Calculated properties

Y3SbSe [Pnma] was studied in r2SCAN+rVV10, where its volume per atom equals 27 Å3/atom.

Sr6As2N [P21/c] was studied in r2SCAN+rVV10, where its magnitude of the N quadrupole coupling constant equals 0.693 MHz and its highest ν_NQR(N) equals 0.649 MHz.

Within r²SCAN, Ti5S8 (titanium sulfide) [C2/m] is found to have an rms atomic displacement of titanium per Cartesian direction at 0 K of 0.046 Å and an rms atomic displacement of sulfur per Cartesian direction at 0 K of 0.048 Å.

Sr4ZrTi3O12 (strontium zirconium titanium oxide) [Pmmm] was studied in r²SCAN, where its formation energy per atom equals -3.5 eV per atom.

Mg6Cu2In [Immm] was studied in r²SCAN, where its N_3d(EF) of Cu in states/(eV·Cu atom) equals 0.050, its N_5s(EF) of In in states/(eV·In atom) equals 0.077 and its N_5p(EF) of In in states/(eV·In atom) equals 0.47.

Within r2SCAN+rVV10, C20H16Cl6N4O4 [P-1] is found to have an energy above the hull (EAH) of 335 meV/atom, a cohesive energy of the solid of 4.79 eV per atom and a crystal density of 1.71 g/cm3.

Sr8RhSi2O14 [C2] was studied in r²SCAN, where its shortest Si–O bond length equals 1.63 Å, its shortest Rh–O bond length equals 1.98 Å and its shortest Sr–O bond length equals 2.39 Å.

Within r2SCAN+rVV10, Cs3AsS4 [Pnma] is found to have a shortest As–S bond length of 2.17 Å and a shortest Cs–S bond length of 3.41 Å.

the Ti-Rh-Ga compound TiRhGa [P63/mmc] was studied in PET-OMAD-S (machine-learned potential), where its lowest zone-centre optic mode frequency (negative when imaginary) equals -66.02 1/cm.

Within r²SCAN, Ag3Zr3S8 (silver zirconium sulfide) [R-3m] is found to have a maximum ρλ over the transport axes of 54.4 ×10⁻¹⁶ Ω m².

K2SrCdBiSb [Pmc21] was studied in r2SCAN+rVV10, where its Vzz(Sr) equals 1.91 ×10²¹ V/m², its asymmetry parameter of the electric field gradient at Sr equals 0.22, its magnitude of the Sr quadrupole coupling constant equals 14.1 MHz, its highest ν_NQR(Sr) equals 2.33 MHz, its Vzz(Cd) equals -5.19 ×10²¹ V/m² and its asymmetry parameter of the electric field gradient at Cd equals 0.81.

C34H38N4O2 [P-1] was studied in r2SCAN+rVV10 shifted to the HSE06 gap, where its direct-transition absorption onset at α = 10 × 10⁴ cm⁻¹ equals 1.79 eV.

Within AMSET without the carriers' screening of phonons (r2SCAN's bands fitted to HSE06's, with spin-orbit coupling), Cu2MgSiSe3S [Cm] is found to have a POP share of the total electron scattering rate at 600 K (pure crystal) of 94 %, an n-type power factor anisotropy at 600 K (AMSET, best-axis peak over worst-axis value at the same doping) of 1.2, a maximum n-type power factor along the best axis at 600 K (AMSET) of 6.0 μW/(cm K²), an electron conductivity σn at 600 K (10¹⁹ electrons/cm³, AMSET) of 144 S/cm and an AMSET carrier mobility at an n-type doping level of 10¹⁹ cm⁻³ and T = 600 K of 90 cm²/(V s).

AuScO2 [R-3m] was studied in r²SCAN, where its Fröhlich coupling constant α for electrons equals 1.05, its polaron binding energy for electrons equals 66 meV, its polaronic electron mass equals 0.83 m_0, its valence-band Fröhlich constant equals 1.00, its Eb (hole polaron) equals 65 meV and its ⟨ħω_LO⟩ equals 64 meV.

Within BLYP, the Ba-Hg compound BaHg2 [Imma] (remark: doubtful: it relaxed to a cell whose proportions differ from the given one's by over 8%) is found to have a volume per atom of 33 Å3/atom.

Ca4La2AlInO2 [I4/mmm] was studied in LDA, where its density of electronic states g(E) within roughly 0.4 eV on either side of the Fermi level equals 0.380 states/eV per atom and its largest normal-mode wavenumber at the simulation cell's Brillouin-zone center equals 329.7 1/cm.

NpSe4Cl6 [P-1] was studied in r2SCAN+rVV10, where its shortest Se–Se distance equals 2.31 Å and its shortest Np–Cl bond length equals 2.55 Å.

Within PET-OMAD-S (machine-learned potential), SrSn2Br5Cl [Cm] is found to have a lowest zone-centre optic mode frequency (negative when imaginary) of 26.30 1/cm.

C10H12Br2O4 [P21/c] was studied in r2SCAN+rVV10, where its electron band mass equals 4.20 m_0.

Within r²SCAN, the Sc-Pd-Au-In compound Sc3PdAu2In3 [P-62m] is found to have an average Bader charge of Sc of 1.60 e, an average Bader charge of Pd of -1.20 e, an average Bader charge of Au of -1.74 e and an average Bader charge of In of -0.04 e.

Within r²SCAN, Eu5Ru2O12 (europium ruthenium oxide) [C2/m] (at T = 300 K) is found to have a phonon frequency at which cumulative κ_lat reaches 50% of the total of 57 1/cm and a phonon frequency at which cumulative κ_lat reaches 90% of the total of 182 1/cm.

Within LDA, CaRhSiN [P4/nmm] is found to have a density of electronic states g(E) within roughly 0.4 eV on either side of the Fermi level of 0.181 states/eV per atom.

MgZnC (magnesium zinc carbide) [P4/nmm] (superlattice with a 3 + 3 repeat) was studied in r²SCAN, where its volume per atom equals 12 Å3/atom.

Cd6Te5Se [Cm] was studied in Stillinger-Weber (force field), where its volume per atom equals 33 Å3/atom.